tetragonal MgLi2SiS4 (space group I-42m) | r2SCAN meta-GGA | unit cell volume (Z = 2): 321.6 Å³
hexagonal ScGa3C3 (space group P6_3/mmc) | DFT (PBEsol) | volume of the unit cell (Z = 2): 166.8 Å³
Mg2ZrCu (space group I4/mmm) | DFT (PBEsol) | cell volume V (16 atoms): 300.4 Å³
Cr4PtC2P (space group Ibam) | DFT (PBE) | unit cell volume (Z = 4): 336.0 Å³ | volume per atom: 10.50 Å³
B2 PtTi (space group Pm-3m) | DFT (PBE) | unit-cell volume: 32.13 Å³ | number of formula units Z: 1
orthorhombic YAlGeO5 (space group Pbam) | r2SCAN meta-GGA | cell volume V (Z = 4): 338.2 Å³
triclinic NaVWO6 (space group P-1) | r2SCAN meta-GGA | unit cell volume: 232.0 Å³ | number of formula units Z: 2
trirutile-type Al2TeO6 | r2SCAN+rVV10 | unit cell volume: 172.1 Å³ | number of formula units Z: 2
Hg4SeSTe2 (space group P4/mmm) | PET-OMat-S (machine-learned potential) | unit cell volume (8 atoms): 211.0 Å³
tetragonal PtCoSi (space group P4/nmm) | MACE-MPA-0 (machine-learned potential) | conventional cell volume: 77.26 Å³ | number of formula units Z: 2
rhombohedral CoNi4 (space group R-3m) | r2SCAN meta-GGA | cell volume V (hexagonal axes): 158.2 Å³ | number of atoms in the cell: 15
cubic PtGeSe (space group P2_13) | r2SCAN meta-GGA | volume of the conventional unit cell (12 atoms): 222.7 Å³